crystal & symmetry & method & splitting between the top valence band and the next same-spin band [eV] & absolute energy difference between the majority- and minority-spin VBMs [eV] \\
\hline
C$_{20}$H$_{16}$N$_{14}$Ni & P$\bar{1}$, #2 & r2SCAN+rVV10 & 0.48 & 0.40 \\